| crystal | symmetry | theory | λ at the reflectance dip [nm] | reflectivity at the bottom of the spectral dip [%] |
|---|---|---|---|---|
| tetragonal TiPd6Ag | P4/mmm | r2SCAN meta-GGA | 440 | 63 |
| tetragonal Ta2MnCo9 | P4/mmm | r2SCAN meta-GGA | 720 | 57 |
| CuAl5 | P4/mmm | r2SCAN meta-GGA | 650 | 78 |
| cubic Dy4Sb3 | I-43d | r²SCAN+rVV10 | 570 | 33 |
| LiPdH | P4/mmm | r2SCAN meta-GGA | 730 | 20 |
| orthorhombic TaV3Mn4 | Pmmm | r2SCAN meta-GGA | 550 | 48 |
| LiYPtGe2 | I-4m2 | r2SCAN meta-GGA | 630 | 42 |
| tetragonal LaIr3P | I4mm | r2SCAN meta-GGA | 390 | 47 |